DFT results

With PBEsol, we obtain for YOs2Ge2 (I4/mmm) a cell volume V (Z = 2) of 174.6 Å³ and a volume per atom of 17.46 Å³.